{"formula": "In3GaAs2Sb2", "sg": "P-4m2, no. 115", "xc": "PBEsol+D3", "conventional cell volume [Å³]": 238.9, "number of formula units Z": 1}
{"formula": "Co4Nb2O9", "sg": "P-3c1", "xc": "PBE+U", "cell volume V (Z = 2) [Å³]": 337.8}
{"formula": "HfZrC2", "sg": "R-3m, no. 166", "xc": "r2SCAN", "cell volume (hexagonal axes) [Å³]": 153.4, "number of formula units Z": 3}
{"formula": "U7Sn2B10", "sg": "P-3m1, no. 164", "xc": "PBE", "unit-cell volume [Å³]": 258.2, "number of atoms in the cell": 19, "volume per atom [Å³]": 13.59}
{"formula": "K2CuIrH6", "sg": "P-3m1, no. 164", "xc": "vdW-DF-cx", "volume of the unit cell (Z = 1) [Å³]": 137.5}
{"formula": "SiC", "sg": "Cmmm, no. 65", "xc": "PBEsol+D3(BJ)", "cell volume V [Å³]": 115.3, "number of atoms in the cell": 8}
{"formula": "BaCaZr2O6", "sg": "Cmmm, no. 65", "xc": "rigid-ion Morse (force field)", "unit cell volume [Å³]": 283.9, "number of formula units Z": 2}
{"formula": "EuMg2Sb2", "sg": "P-3m1, no. 164", "xc": "r2SCAN+D3", "unit-cell volume [Å³]": 144.4, "number of formula units Z": 1}
{"formula": "In3PAs2", "sg": "Imm2, no. 44", "xc": "GFN1-xTB (tight binding)", "volume of the conventional unit cell (12 atoms) [Å³]": 330.1}
{"formula": "chalcopyrite AgAlSe2", "sg": "I-42d", "xc": "MS0", "volume of the conventional unit cell (16 atoms) [Å³]": 392.8, "volume per atom [Å³]": 24.55}
{"formula": "Ge3Bi2Te6", "sg": "R3m", "xc": "optPBE-vdW", "unit cell volume (hexagonal axes, 33 atoms) [Å³]": 1071, "volume per atom [Å³]": 32.45}
{"formula": "HfGeO4", "sg": "P-4m2, no. 115", "xc": "PET-OMat-S (machine-learned potential)", "cell volume (Z = 1) [Å³]": 65.28}